Computed values

crystal, method, remark, result
Ti5Al2C3(0001) (R-3m) with a Ta2N(0001) (P-31m) overlayer, r2SCAN+rVV10, -, interface separation energy 6.05 J m-2; shortest interatomic distance across the interface 2.15 Å; Φ(Ta2N) − Φ(Ti5Al2C3) 0.04 eV
Ir2Si(100) (Pnma) with a Sc5Ge3(10-10) (P63/mcm) overlayer, r2SCAN+rVV10, -, interface separation energy 4.92 J m-2; shortest interatomic distance across the interface 2.50 Å; Φ(Sc5Ge3) − Φ(Ir2Si) -1.55 eV
MnPd(001) (P4/mmm) with a Li(100) (Im-3m) overlayer, r2SCAN+rVV10, -, interface separation energy 2.51 J m-2; shortest interatomic distance across the interface 2.55 Å; Φ(Li) − Φ(MnPd) -1.74 eV
Pm-3m YbPd(110) on F-43m CdS(110), r2SCAN+rVV10, this method failed a lab check: work of separation, interface separation energy 1.57 J m-2
MgTi2O5(001) (Cmcm) with a Bi2Se3(0001) (R-3m) overlayer, r2SCAN+rVV10, -, interface separation energy 0.338 J m-2; shortest interatomic distance across the interface 2.81 Å; interfacial dipole energy 0.00923 eV
WC(10-10) (P-6m2) with a TaNi2(112) (I4/mmm) overlayer, r2SCAN+rVV10, -, interface separation energy 5.35 J m-2; shortest interatomic distance across the interface 1.93 Å; Φ(TaNi2) − Φ(WC) -1.01 eV
MgI2(01-11) (P-3m1) with a NaHoS2(10-14) (R-3m) overlayer, r2SCAN+rVV10, -, interface separation energy 0.506 J m-2; shortest interatomic distance across the interface 2.52 Å; interfacial dipole energy -1.02 eV
SrO2(001) (I4/mmm) with a SnO2(100) (P42/mnm) overlayer, r2SCAN+rVV10, -, interface separation energy 0.350 J m-2; shortest interatomic distance across the interface 2.54 Å; interfacial dipole energy 0.966 eV
Cu3Ge(001) (Pmmn) with a Cu6Sn5(110) (C2/c) overlayer, r2SCAN+rVV10, -, interface separation energy 1.99 J m-2; shortest interatomic distance across the interface 2.40 Å; Φ(Cu6Sn5) − Φ(Cu3Ge) -0.15 eV
"GaP(100) (F-43m) with a CaSnO3(010) (Pnma) overlayer, fit 2", r2SCAN+rVV10, -, interface separation energy 1.67 J m-2; shortest interatomic distance across the interface 1.95 Å; interfacial dipole energy -0.183 eV
P63/mmc Tl(10-10) on Fm-3m KF(100), r2SCAN+rVV10, this method failed a lab check: work of separation, interface separation energy 0.24 J m-2
interface between Sr(111) and ReB2(10−10), r2SCAN+rVV10, -, work of interfacial separation per unit area 2.58 J m-2; adhesion energy W_ad (capped at twice the metal's surface energy) 0.86 J m-2; contact angle (CA) 0 °; vertical distance across the interface 2.38 Å
Ti2GaC(0001) (P63/mmc) with a GdSb(100) (Fm-3m) overlayer, r2SCAN+rVV10, -, interface separation energy 2.52 J m-2; shortest interatomic distance across the interface 2.75 Å; Φ(GdSb) − Φ(Ti2GaC) -0.73 eV
Fd-3m HfMo2(111) on P63/m Ca5P3O12F(0001), r2SCAN+rVV10, this method failed a lab check: work of separation, interface separation energy 1.36 J m-2
F-43m ZnTe(110) on R-3m RbTmS2(10-14), r2SCAN+rVV10, -, interface separation energy 0.409 J m-2; shortest interatomic distance across the interface 2.38 Å; interfacial dipole energy 1.24 eV
HfH2(101) (I4/mmm) with an Au(100) (Fm-3m) overlayer, r2SCAN+rVV10, -, interface separation energy 2.85 J m-2; shortest interatomic distance across the interface 2.40 Å; Φ(Au) − Φ(HfH2) 1.35 eV
WSe2(0001) (P63/mmc) with an In(101) (I4/mmm) overlayer, r2SCAN+rVV10, this method failed a lab check: work of separation, interface separation energy 0.39 J m-2
Fe2B(001) (I4/mcm) with a ThN(100) (Fm-3m) overlayer, r2SCAN+rVV10, -, interface separation energy 4.18 J m-2; shortest interatomic distance across the interface 1.53 Å; Φ(ThN) − Φ(Fe2B) -2.97 eV
Mo2B(001) (I4/mcm) with a NbPd3(001) (I4/mmm) overlayer, r2SCAN+rVV10, -, interface separation energy 5.35 J m-2; shortest interatomic distance across the interface 2.06 Å; Φ(NbPd3) − Φ(Mo2B) -0.259 eV
Ag4SiO4(101) (P42/n) with a Sn2S3(001) (Pnma) overlayer, r2SCAN+rVV10, -, interface separation energy 0.844 J m-2; shortest interatomic distance across the interface 2.13 Å
P6/mmm LaZn5(0001) on Cmcm CaAg(010), r2SCAN+rVV10, -, interface separation energy 1.99 J m-2; shortest interatomic distance across the interface 2.70 Å; Φ(LaZn5) − Φ(CaAg) 1.96 eV
Rb2PtS2(011) (Immm) with a Ti(10-10) (P63/mmc) overlayer, r2SCAN+rVV10, this method failed a lab check: work of separation, interface separation energy 1.09 J m-2
TiPtGe(100) (F-43m) with a FePt(001) (P4/mmm) overlayer, r2SCAN+rVV10, this method failed a lab check: work of separation, interface separation energy 3.38 J m-2
K2Te(111) (Fm-3m) with a TaO2(100) (P42/mnm) overlayer, r2SCAN+rVV10, this method failed a lab check: work of separation, interface separation energy 0.452 J m-2